Computed values

Y5Nb2O12 (space group C2/m) by r2SCAN+rVV10 -> net magnetic moment 0.00 μB per formula unit
CoPd₂Zn (space group P4mm) by DFT-PBEsol (remark: another spin order may be lower) -> magnetic moment 1.87 μB/formula unit
NaSr₂AsI₂ (space group Pmmn) by DFT (r2SCAN) -> net moment 0.00 μB/formula unit
PbTi3O7 (space group P21/m) by hybrid DFT (HSE06) -> magnetic moment 0.00 μB per formula unit
LiRu9Pd2 (space group P-6m2) by DFT (r2SCAN) -> magnetic moment 0.00 μB per formula unit
HfCoNiGa (space group F4̄3m) by DFT (r2SCAN) -> total magnetic moment 1.98 μB per formula unit
GeTeS₄ (space group Pbca) by r2SCAN+rVV10 -> total magnetic moment 0.00 μB per formula unit
Li₂Be₅H₁₂ (space group P4̄) by DFT (r2SCAN) -> magnetic moment 0.00 μB/formula unit
CrMnP₂ (space group Pmn2₁) by DFT-PBEsol -> net moment 1.28 μB/formula unit
L21 MnCo₂Si by DFT-PBE -> magnetic moment per formula unit 5.00 μB
MnFeZn₄ (space group P4/mmm) by HISS -> net moment 7.12 μB/formula unit
chrysoberyl (BeAl₂O₄) by r2SCAN+rVV10 -> net magnetic moment per formula unit 0.00 μB
La₂Ni₂Ag (space group Immm) by r2SCAN+rVV10 -> net moment per formula unit 0.00 μB
TiV₂Mn (space group Immm) by DFT (r2SCAN) -> net magnetic moment per formula unit 0.00 μB
VSb₂Se₇ (space group P1̄) by r2SCAN+rVV10 -> total spin moment 0.00 μB/formula unit
Lu3InO6 (space group Ia-3) by DFT (r2SCAN) -> total spin moment per formula unit 0.00 μB
CoPt₄Zn (space group P4/mmm) by SCAN+rVV10 -> magnetic moment 2.76 μB/formula unit
LiNi₂IO₆ (space group R3) by BEEF-vdW -> net moment 0.00 μB/formula unit
LiBC₂O₆ (space group C2) by hybrid DFT (HSE06) -> total magnetic moment per formula unit 0.00 μB
Sb2FeGaO6 (space group R3) by revPBE (remark: another spin order may be lower) -> total spin moment 5.0 μB per formula unit
Cs₂NpO₂Cl₄ (space group C2/m) by r2SCAN+rVV10 -> total spin moment 1.00 μB/formula unit
Pr₄Mg₃Ru₂ (space group P2/m) by DFT (r2SCAN) (remark: 4f moments left out; the magnetic order is undecided) -> magnetic moment 0.44 μB/formula unit
Cs2ZnO2 (space group I4/mmm) by r2SCAN+rVV10 -> magnetic moment per formula unit 0.00 μB
RbMnBr₃ (space group Cmcm) by r2SCAN+U -> magnetic moment 0.00 μB/formula unit
BiTeF (space group R-3m) by DFT (r2SCAN) -> magnetic moment 0.00 μB per formula unit
BaNiRhZn (space group R3m) by DFT (r2SCAN) -> net moment per formula unit 0.4 μB
FeCo₄Pd (space group P3m1) by SCAN+rVV10 (remark: another spin order may be lower) -> magnetic moment per formula unit 10.33 μB
Co2FeGa (space group Fm-3m) by DFT (r2SCAN) -> magnetic moment 5.17 μB per formula unit
Re₂Ru₃Os₂Ir₅ (space group Amm2) by DFT (r2SCAN) -> magnetic moment 0.00 μB per formula unit
CoWO2F4 (space group Cm) by DFT-PBE -> net magnetic moment 0.00 μB per formula unit
Fe₃PdNi₁₂ (space group P4/mmm) by BEEF-vdW -> net magnetic moment 16.15 μB/formula unit
CoBiO (space group R-3m) by DFT-PBEsol (remark: another spin order may be lower) -> net magnetic moment per formula unit 2.33 μB